Simulation summary

Q: What does r2SCAN meta-GGA give for Sc2Au2Tl (P4/mbm, No. 127)?
A: The unit cell volume (10 atoms) is 205.5 Å³.

Task: estimate the r2SCAN meta-GGA result for Nd2ZrC2Se (P63/mmc, No. 194).
Answer: unit-cell volume 229.0 Å³, number of formula units Z 2 and volume per atom 19.08 Å³

Task: estimate the GGA-PBEsol result for Nb2H (C2/m).
Answer: unit-cell volume 74.96 Å³, number of atoms in the cell 6 and volume per atom 12.49 Å³

Task: estimate the DFT-LDA result for CdAlPSe (R3m, No. 160).
Answer: volume of the conventional unit cell (hexagonal axes, Z = 3) 276.0 Å³

Task: estimate the r2SCAN+rVV10 result for Nb2O5 (Pmmn, No. 59).
Answer: unit cell volume 194.9 Å³ and number of formula units Z 2

Task: estimate the r2SCAN meta-GGA result for La2Ag2SbP (P-6m2, No. 187).
Answer: unit cell volume 149.2 Å³ and number of atoms in the cell 6

Task: estimate the MACE-MPA-0 (machine-learned potential) result for GaAl4N2As3 (I-4m2) (remark: doubtful: it relaxed to a cell whose proportions differ from the given one's by over 8%).
Answer: volume of the conventional unit cell 352.7 Å³, number of formula units Z 2 and volume per atom 17.63 Å³

Q: What does DFT-LDA give for CdIn2SnAs4 (I-42m, No. 121)?
A: The conventional cell volume is 434.1 Å³ and the number of formula units Z is 2.

Q: What does HSE06 hybrid DFT give for In5P3Te3 (Cm)?
A: The cell volume V is 663.1 Å³ and the number of formula units Z is 2.

Task: estimate the r2SCAN meta-GGA result for BaPtZn (Pnma, No. 62).
Answer: volume of the conventional unit cell 306.2 Å³ and number of atoms in the cell 12

Q: What does r2SCAN meta-GGA give for Cd4S3Te (P3m1, No. 156)?
A: The cell volume (8 atoms) is 221.6 Å³.

Q: What does GGA-PBEsol give for Pb5STe4 (Imm2, No. 44)?
A: The cell volume V is 645.0 Å³, the number of atoms in the cell is 20 and the volume per atom is 32.25 Å³.